Calculated properties

With LDA+SOC, we obtain for Fe3Al4 (space group I4/mmm, tetragonal) a magnetic moment of 2.93 μB/formula unit.
With r2SCAN+U, we obtain for CoSnO3 (cobalt metastannate) (space group R3c, rhombohedral) a magnetic moment per formula unit of 0.00 μB.
Calculations on MnFe5Ga2 (space group I4/mmm, tetragonal) with r2SCAN-L (remark: another spin order may be lower) yield a total spin moment of 12.64 μB/formula unit.
With DFT-PBEsol, we obtain for CuMn2InTe4 (space group I-42m, tetragonal) a total spin moment of 0.00 μB per formula unit.
Calculations on Ni2HfO4 (space group P2/c, monoclinic) with r2SCAN+U (remark: the magnetic order is undecided) yield a magnetic moment of 0.80 μB per formula unit.
With PBE+U, we obtain for Gd3Au3Ga8 (space group Immm, orthorhombic) (remark: another spin order may be lower) a net moment of 21.6 μB/formula unit.
With DFT-r2SCAN, we obtain for MgZn2N2 (space group Ibca, orthorhombic) a net moment per formula unit of 0.00 μB.
With LAK, we obtain for Fe2PtPdNi2 (space group P2/m, monoclinic) (remark: another spin order may be lower) a magnetic moment per formula unit of 8.36 μB.
With DFT-r2SCAN, we obtain for Mg2HfPd2 (space group I4/mmm) a magnetic moment of 0.00 μB per formula unit.
Calculations on SrCaCdPb (space group F-43m) with DFT-r2SCAN yield a total spin moment of 0.00 μB per formula unit.
Calculations on AgCuPdF6 (space group P4_2nm, tetragonal) with DFT-r2SCAN yield a magnetic moment of 0.00 μB/formula unit.
With DFT-r2SCAN, we obtain for Ti9MnO20 (space group C2/m, monoclinic) (remark: another spin order may be lower) a total magnetic moment of 3.0 μB per formula unit.
With DFT-r2SCAN, we obtain for In4Fe3RuGa4 (space group Imm2) (remark: another spin order may be lower) a net moment of 5.95 μB/formula unit.
Calculations on Sr3NbFe2Se9 (space group P-3m1) with optB86b-vdW (remark: another spin order may be lower) yield a net moment of 6.29 μB/formula unit.
With DFT-r2SCAN, we obtain for CaCu10Zn2 (space group Fmmm, orthorhombic) a net magnetic moment of 0.00 μB/formula unit.
With r2SCAN+rVV10, we obtain for Tl2Pb3USe6 (space group C2/m, monoclinic) a total magnetic moment per formula unit of 0.00 μB.
With BLYP, we obtain for Mn2CoNi (space group P4/mmm) a total magnetic moment per formula unit of 8.59 μB.
Calculations on Fe3CoPt4 (space group P4/mmm, tetragonal) with DFT-PBEsol (remark: another spin order may be lower) yield a total spin moment per formula unit of 11.81 μB.
Calculations on monazite europium orthophosphate with AM05 yield a net magnetic moment of 6.0 μB per formula unit.
Calculations on MnGeO2(OH)2 (space group Fdd2, orthorhombic) with r2SCAN+U yield a net moment per formula unit of 0.00 μB.
With DFT-PBEsol, we obtain for Fe3Ge (space group Fm-3m) a total spin moment of 5.10 μB per formula unit.
Calculations on Y2Zr7N10 (space group P-1, triclinic) with DFT-r2SCAN yield a magnetic moment of 0.00 μB/formula unit.
Calculations on cubic SrVO3 (space group Pm-3m) with DFT-PBEsol (remark: doubtful: the k-mesh, or the interpolation on it, may be too coarse) yield a magnetic moment of 0.27 μB per formula unit.
With TPSS, we obtain for CoNi3B2 (space group Fmm2, orthorhombic) (remark: other calculations of this phase find no net moment) a net magnetic moment of 1.17 μB/formula unit.
With r2SCAN+rVV10, we obtain for BaPb(BO3)2 (space group R-3) a magnetic moment of 0.00 μB per formula unit.
Calculations on ReFe4 (space group I4/mmm, tetragonal) with DFT-r2SCAN yield a net magnetic moment of 9.81 μB per formula unit.
Calculations on MgZn2BeTe4 (space group I-4) with r2SCAN+rVV10 yield a magnetic moment per formula unit of 0.00 μB.
Calculations on Cu2ScAl3O8 (space group R-3m) with DFT-PBEsol (remark: another spin order may be lower) yield a magnetic moment per formula unit of 2.00 μB.
Calculations on CdZnO2 (space group Pmc21) with DFT-HSE06 yield a net magnetic moment of 0.00 μB/formula unit.
Calculations on YCo3B2 (space group P6/mmm) with DFT-PBEsol yield a net magnetic moment of 0.00 μB/formula unit.
With r2SCAN+D3(BJ), we obtain for Hf2VPt (space group Fm-3m, cubic) (remark: another spin order may be lower) a magnetic moment per formula unit of 1.35 μB.
With DFT-PBEsol, we obtain for In2MnGeTe5 (space group P3m1, trigonal) (remark: another spin order may be lower) a magnetic moment of 4.41 μB per formula unit.